DFT results

| Formula | Symmetry | Method | Remark | Net magnetic moment [μB per formula unit] |
|---|---|---|---|---|
| platinum monoboride (PtB) | No. 166 | r²SCAN | - | 0.00 |
| MnCr2S4 | P-1 | HSE | doubtful | 0.00 |
| LaGdPd6 | No. 225 | r²SCAN | the magnetic order is undecided | 0.00 |
| Fe2Ti2O7 | No. 12 | r2SCAN+U | - | 0.00 |
| Cu2OSe | No. 187 | HSE | - | 0.34 |
| Sc5Mn2Al4 | No. 55 | r²SCAN | - | 6.00 |
| SiCF2 | P3m1 | r²SCAN | - | 0.00 |
| Ni5Ag4 | No. 139 | LAK | another spin order may be lower | 3.17 |
| BaAgCoF6 | No. 82 | r2SCAN+U | - | 0.00 |
| Na4Y3TiS8 | No. 166 | r²SCAN | - | 0.00 |
| Fe2GaMoO6 | No. 146 | r2SCAN+U | - | 3.0 |
| FeAsSe | No. 31 | GGA-PBEsol | - | 0.00 |
| AgGaP2Se6 | No. 163 | HSE06+D3 | - | 0.00 |
| RbMo6Se7 | R-3 | r²SCAN | - | 0.00 |
| Ca6N3ClF2 | No. 164 | r²SCAN | - | 0.00 |
| Sc3HfN3 | No. 221 | r²SCAN | the magnetic order is undecided | 0.50 |
| Y2MoO6 | I41/acd | HSE | - | 0.00 |